| formula | symmetry | theory | remark | total spin moment [μB per formula unit] |
|---|---|---|---|---|
| cubic RbLi₄Zn₃F₁₂ | Im3̄ | r2SCAN | - | 1.0 |
| orthorhombic LiMn₂N₃ | Cmc2₁ | r2SCAN | - | 0.00 |
| Ag2MnSnBr6 | R-3 | HSE06 | other calculations of this phase find no net moment | 5.0 |
| LiMn5Au3 | Amm2 | r2SCAN | - | 0.00 |
| hexagonal CoCu | P6̄m2 | PBEsol | - | 1.59 |
| monoclinic Li₃VF₆ (trilithium hexafluorovanadate) | P2₁/c | r2SCAN | another spin order may be lower | 2.0 |
| orthorhombic GdTiO₃ | Pnma | r²SCAN+U | - | 6.0 |
| rock-salt KBr | Fm-3m | HSEsol | - | 0.00 |
| Fe12Pt2SiGe | I4/mmm | PBE | another spin order may be lower | 29.20 |
| cubic GdPtHgCd | F4̄3m | PBEsol+U | another spin order may be lower | 7.28 |
| NbWS5 | Pm | r²SCAN+rVV10 | - | 0.00 |
| monoclinic Ni₃P₄ | C2/m | PBE | - | 0.00 |